Computed values

According to r²SCAN+U+rVV10, orthorhombic FeNaCl4 (P212121) has an energy above the convex hull of 12 meV per atom and a theoretical density of 2.44 g/cm3.
At the r²SCAN+U level, tetragonal Cu5La4BaO12 (P4/m) shows a Cu 3d PDOS per atom integrated over occupied states of 9.2, a Cu 3d-band center vs. VBM (occupied states) of -3.77 eV, an O 2p PDOS per atom integrated over occupied states of 5.0 and an O 2p-band center vs. VBM (occupied states) of -2.67 eV.
At the r²SCAN+rVV10 with HSE06 band edges level, CaI2 on WSSe shows a conduction band offset ΔEc (positive if lower in the bottom layer) of 0.875 eV.
At the DFT-r2SCAN level, tetragonal Sn2CdBeP4 (I-4) shows a calculated logarithmic volume derivative of the minimum direct bandgap of -2.97 eV and a B of 71.7 GPa.
According to r²SCAN+SOC, rhombohedral Mo2TaN3 (R32) has a volume of 10 Å³ per atom.
According to DFT-r2SCAN, orthorhombic GaMgYS4 (Imma) has an EFG Vzz (Y) of 3.38 ×10²¹ V/m², an EFG asymmetry parameter η at the Y site of 0.14, an EFG Vzz (Mg) of 0.51 ×10²¹ V/m², an EFG asymmetry parameter η at the Mg site of 0.03, a magnitude of the Mg quadrupole coupling constant of 2.43 MHz and a highest pure quadrupole resonance frequency of magnesium of 0.730 MHz.
At the DFT-r2SCAN level, rhombohedral Zn2SrLi2Ge2 (R-3m) shows a highest pure quadrupole resonance frequency of germanium of 1.26 MHz.
At the DFT-HSE06 level, the (10-10) surface plane of trigonal CrTbTeO6 (P-31c) (terminated by Cr (out of CrTe), with half a layer of O, half a layer of O, Te (out of CrTe) and Tb2O4 beneath, from the bulk band edges) (remark: 4f levels left out) shows a CBM depth below vacuum of 2.3 eV.
At the DFT-r2SCAN level, orthorhombic SnIn5Ca2 (Pbam) shows a bulk modulus B of 44 GPa.
At the PBE0 level, a silicon-on-aluminum substitution neighboring a zinc-on-aluminum substitution (SiAl–ZnAl) in α-Al2O3 (R-3c) shows a charge-state transition level (2+/+) referenced to the VBM of 0.61 eV, a charge-state transition level (+/0) referenced to the VBM of 0.91 eV and a charge-state transition level (0/2-) referenced to the VBM of 7.76 eV.
At the r²SCAN+rVV10 level, orthorhombic TiInBa2Te5 (Cmc21) shows an EFG Vzz (In) of 8.54 ×10²¹ V/m², an EFG asymmetry parameter η at the In site of 0.85, a magnitude of the In quadrupole coupling constant of 159 MHz, a highest pure quadrupole resonance frequency of indium of 24.9 MHz, an EFG Vzz (Ti) of 6.33 ×10²¹ V/m² and an EFG asymmetry parameter η at the Ti site of 0.11.
At the DFT-r2SCAN level, hexagonal Sn2ZnAu2Cu2Ni2Ba (P-6m2) shows a net magnetic moment μ of 0.0 μB/atom.
At the DFT-r2SCAN level, the (10-1) surface of WMoO4 (P-1) shows a surface energy per unit area of 1.8 J/m^2.
At the DFT-HSE06 level, tetragonal CoVHfSi2 (I-4m2) shows a net magnetic moment μ of 0.9 μB/atom.
According to DFT-r2SCAN, rhombohedral Sc3SbSe2 (R-3m) has a bulk modulus B of 79 GPa.
According to r²SCAN+U, LuMnO3 (P63cm) has an O 2p PDOS per atom integrated over occupied states of 5.0 and an O 2p-band center vs. VBM (occupied states) of -2.93 eV.